Task: estimate the r2SCAN0 result for Ag5SbS4 (Cmc21).
Answer: cell volume V (40 atoms) 856.0 Å³